Simulation summary

| Crystal | Symmetry | Functional | Result |
|---|---|---|---|
| SmPtGa | Pnma | r²SCAN | C11 143 GPa; C12 83.1 GPa; C13 87.7 GPa; C22 185 GPa; C23 109 GPa; C33 168 GPa |
| Sr2Pd4Ga3Si | P-4m2 | r²SCAN | C11 135 GPa; C12 54.6 GPa; C13 80.6 GPa; C33 113 GPa; C44 33.9 GPa; C66 8.2 GPa |
| monoclinic magnesium potassium phosphate | P2_1/c | r²SCAN | C44 32.3 GPa; C55 20.6 GPa; C66 21.8 GPa; C15 1.3 GPa; C25 3.6 GPa; C35 -1.2 GPa |
| tetragonal intermetallic Sr2Ag3In4Sn | P-4m2 | r²SCAN | C11 74.0 GPa; C12 28.5 GPa; C13 45.9 GPa; C33 82.2 GPa; C66 21.4 GPa |
| Ba8RhPdPt2 | Cmmm | r²SCAN | C11 42.3 GPa; C12 11.6 GPa; C13 17.3 GPa; C22 39.0 GPa; C23 18.2 GPa; C33 39.4 GPa |
| triclinic C14H28MnN6O4S2 | P-1 | r²SCAN+rVV10 | C44 11.6 GPa; C55 8.6 GPa; C66 10.9 GPa; C14 -3.3 GPa; C15 2.4 GPa; C16 8.1 GPa |
| Fe2F5·2H2O | C2/c | r²SCAN+U | C44 27.4 GPa; C55 32.1 GPa; C66 30.8 GPa; C15 -12.1 GPa; C25 0.3 GPa; C35 -10.6 GPa |
| monoclinic C7H6N2O8 | C2 | r²SCAN+rVV10 | C11 35.4 GPa; C12 20.6 GPa; C13 16.1 GPa; C22 29.0 GPa; C23 13.2 GPa; C33 20.5 GPa |
| tetragonal lanthanum platinum oxide LaPt2O4 | I4_1/a | r²SCAN | C11 179 GPa; C12 139 GPa; C13 134 GPa; C33 311 GPa; C44 58.8 GPa; C66 69.8 GPa |
| Ba2ZnBiP | P21/m | r²SCAN+rVV10 | C46 -2.1 GPa |
| hexagonal intermetallic Zr6PtIn2 | P-62m | r²SCAN | C11 176 GPa; C12 79.3 GPa; C13 71.8 GPa; C33 162 GPa; C44 57.9 GPa |
| monoclinic barium diazenide | C2/c | r²SCAN | C46 25.2 GPa |